First-principles data

[DFT (PBEsol)] ScInS2 in R-3m: unit cell volume (hexagonal axes, Z = 3) = 258.7 Å³, volume per atom = 21.56 Å³
[DFT (r2SCAN)] monoclinic Mg3Tl4Al2 in No. 12: unit cell volume = 425.3 Å³, number of atoms in the cell = 18
[DFT (r2SCAN)] hexagonal Mn5Ge3B in No. 193: unit cell volume = 223.2 Å³, number of formula units Z = 2
[DFT (PBEsol)] Ta2S5 in Pbam: unit cell volume = 357.5 Å³, number of formula units Z = 2